When CuInGa4Te8 (space group P-42m, #111) is calculated with DFT-r2SCAN, the unit cell volume (14 atoms) is 437.8 Å³.
We ran r2SCAN+D3(BJ) on BaMgSe2O6 (space group R-3) and found that its unit cell volume (hexagonal axes) is 439.8 Å³, its number of formula units Z is 3 and its volume per atom is 14.66 Å³.
When SrC (strontium monocarbide) (space group C2/m, #12) is calculated with r2SCAN+rVV10, the unit cell volume (Z = 4) is 220.9 Å³.
We ran DFT (LDA) on PdPt5Ge3 (space group Amm2, #38) and found that its unit cell volume is 267.7 Å³, its number of atoms in the cell is 18 and its volume per atom is 14.87 Å³.
When zinc-blende GaBi (space group F-43m) is calculated with DFT-r2SCAN, the unit cell volume (8 atoms) is 256.4 Å³ and the volume per atom is 32.05 Å³.
When RuAu2O5 (space group I4mm, #107) is calculated with r2SCAN+D3(BJ), the unit cell volume is 230.1 Å³ and the number of formula units Z is 2.
We ran DFT-PBEsol on CsNaLiTaS4 (space group I-4, #82) and found that its unit cell volume (16 atoms) is 430.0 Å³.
We ran r2SCAN+rVV10 on NiIrGe2 (space group Pmc21, #26) and found that its unit cell volume is 114.6 Å³ and its number of atoms in the cell is 8.
We ran r2SCAN+rVV10 on Mg3MnO4 (space group Cmmm, #65) and found that its unit cell volume is 154.2 Å³ and its number of formula units Z is 2.
When Mg2Au5 (space group C2/m, #12) is calculated with DFT-r2SCAN, the unit cell volume (Z = 2) is 242.5 Å³.
When Kr (krypton) (space group P63/mmc, #194) is calculated with DFT (LDA), the unit cell volume is 75.53 Å³ and the number of atoms in the cell is 2.
We ran rMS-RPBEl on YFeB (space group P4/nmm, #129) (remark: doubtful) and found that its unit cell volume is 95.80 Å³, its number of formula units Z is 2 and its volume per atom is 15.97 Å³.
When Sr2Au2Sn (space group C2/m, #12) is calculated with BEEF-vdW, the unit cell volume is 290.8 Å³ and the number of atoms in the cell is 10.
We ran DFT-r2SCAN on Ga5Al2As4Sb3 (space group R3m) and found that its unit cell volume (hexagonal axes) is 1069 Å³ and its number of atoms in the cell is 42.
We ran DFT-PBEsol on Ba4InSnSb2O12 (space group R-3m, #166) and found that its unit cell volume (hexagonal axes, 60 atoms) is 862.2 Å³.
When Y2Ti2O5S2 (space group I4/mmm) is calculated with DFT-r2SCAN, the unit cell volume is 326.3 Å³ and the number of atoms in the cell is 22.